DFT results

r2SCAN run on ZnTaTi2 [P4/mmm] finished: plasma energy = 4.59 eV, rms band velocity at the Fermi level = 3.49 ×10⁵ m/s, ρ·λ = 9.15 ×10⁻¹⁶ Ω m², lowest Drude plasma frequency = 3.24 eV, ħω_p (max) = 5.14 eV, best-axis ρλ = 7.29 ×10⁻¹⁶ Ω m²
r2SCAN run on Ca4Al3Ge [Pmm2] finished: plasma energy = 3.07 eV, rms band velocity at the Fermi level = 4.13 ×10⁵ m/s, ρ·λ = 24.1 ×10⁻¹⁶ Ω m², lowest Drude plasma frequency = 1.95 eV, ħω_p (max) = 4.15 eV, best-axis ρλ = 15.4 ×10⁻¹⁶ Ω m²
r2SCAN run on Ta3PdN [Cmcm] finished: plasma energy = 3.02 eV, rms band velocity at the Fermi level = 3.24 ×10⁵ m/s, ρ·λ = 18.2 ×10⁻¹⁶ Ω m², lowest Drude plasma frequency = 2.44 eV, ħω_p (max) = 3.56 eV, best-axis ρλ = 13.5 ×10⁻¹⁶ Ω m²
r2SCAN run on BiPdSnO6 [P-31c] finished: plasma energy = 1.93 eV, rms band velocity at the Fermi level = 2.18 ×10⁵ m/s, ρ·λ = 32.0 ×10⁻¹⁶ Ω m², lowest Drude plasma frequency = 1.83 eV, ħω_p (max) = 2.11 eV, best-axis ρλ = 24.7 ×10⁻¹⁶ Ω m²
r2SCAN run on AuPt4Ba2Ge3 [P-4m2] finished: plasma energy = 4.08 eV, rms band velocity at the Fermi level = 5.33 ×10⁵ m/s, ρ·λ = 16.5 ×10⁻¹⁶ Ω m², lowest Drude plasma frequency = 2.55 eV, ħω_p (max) = 4.67 eV, best-axis ρλ = 12.7 ×10⁻¹⁶ Ω m²
r2SCAN run on CoZr6Sb2 [P-62m] finished: plasma energy = 3.21 eV, rms band velocity at the Fermi level = 3.62 ×10⁵ m/s, ρ·λ = 17.6 ×10⁻¹⁶ Ω m², lowest Drude plasma frequency = 1.83 eV, ħω_p (max) = 4.92 eV, best-axis ρλ = 7.68 ×10⁻¹⁶ Ω m²
r2SCAN run on Be3Pt4Nb [P4/mmm] finished: plasma energy = 5.54 eV, rms band velocity at the Fermi level = 7.59 ×10⁵ m/s, ρ·λ = 13.8 ×10⁻¹⁶ Ω m², lowest Drude plasma frequency = 4.95 eV, ħω_p (max) = 5.81 eV, best-axis ρλ = 12.0 ×10⁻¹⁶ Ω m²
r2SCAN run on Ga4Au3Sr2Ge [P-4m2] finished: plasma energy = 4.70 eV, rms band velocity at the Fermi level = 6.61 ×10⁵ m/s, ρ·λ = 15.4 ×10⁻¹⁶ Ω m², lowest Drude plasma frequency = 2.92 eV, ħω_p (max) = 5.38 eV, best-axis ρλ = 12.0 ×10⁻¹⁶ Ω m²
r2SCAN run on PdTi3C2 [P63/mmc] finished: plasma energy = 3.56 eV, rms band velocity at the Fermi level = 2.78 ×10⁵ m/s, ρ·λ = 11.8 ×10⁻¹⁶ Ω m², lowest Drude plasma frequency = 3.25 eV, ħω_p (max) = 3.70 eV, best-axis ρλ = 11.1 ×10⁻¹⁶ Ω m²
r2SCAN run on Pd7As2Se2 [C2/m] finished: plasma energy = 3.39 eV, rms band velocity at the Fermi level = 4.58 ×10⁵ m/s, ρ·λ = 20.8 ×10⁻¹⁶ Ω m², lowest Drude plasma frequency = 3.00 eV, ħω_p (max) = 4.02 eV, best-axis ρλ = 15.1 ×10⁻¹⁶ Ω m²
r2SCAN run on V3WIr4 [Pmmm] finished: plasma energy = 5.69 eV, rms band velocity at the Fermi level = 4.49 ×10⁵ m/s, ρ·λ = 7.68 ×10⁻¹⁶ Ω m², lowest Drude plasma frequency = 4.82 eV, ħω_p (max) = 6.14 eV, best-axis ρλ = 6.59 ×10⁻¹⁶ Ω m²
r2SCAN run on CoCa2 [I4/mmm] finished: plasma energy = 1.28 eV, rms band velocity at the Fermi level = 1.65 ×10⁵ m/s, ρ·λ = 68.6 ×10⁻¹⁶ Ω m², lowest Drude plasma frequency = 1.02 eV, ħω_p (max) = 1.40 eV, best-axis ρλ = 53.8 ×10⁻¹⁶ Ω m²
r2SCAN run on Pd2Ca2Ge [Fdd2] finished: plasma energy = 1.85 eV, rms band velocity at the Fermi level = 3.48 ×10⁵ m/s, ρ·λ = 55.6 ×10⁻¹⁶ Ω m², lowest Drude plasma frequency = 1.02 eV, ħω_p (max) = 2.34 eV, best-axis ρλ = 38.2 ×10⁻¹⁶ Ω m²
r2SCAN run on NiMnSe3 [R-3] finished: plasma energy = 0.98 eV, rms band velocity at the Fermi level = 2.26 ×10⁵ m/s, ρ·λ = 130 ×10⁻¹⁶ Ω m², lowest Drude plasma frequency = 0.96 eV, ħω_p (max) = 1.01 eV, best-axis ρλ = 129 ×10⁻¹⁶ Ω m²
r2SCAN run on Zn3Ag2Cu [C2/m] finished: plasma energy = 8.32 eV, rms band velocity at the Fermi level = 12.3 ×10⁵ m/s, ρ·λ = 9.05 ×10⁻¹⁶ Ω m², lowest Drude plasma frequency = 8.08 eV, ħω_p (max) = 8.66 eV, best-axis ρλ = 8.85 ×10⁻¹⁶ Ω m²
r2SCAN run on AuTi4C2 [Cmcm] finished: plasma energy = 3.05 eV, rms band velocity at the Fermi level = 3.07 ×10⁵ m/s, ρ·λ = 17.9 ×10⁻¹⁶ Ω m², lowest Drude plasma frequency = 1.94 eV, ħω_p (max) = 4.22 eV, best-axis ρλ = 9.88 ×10⁻¹⁶ Ω m²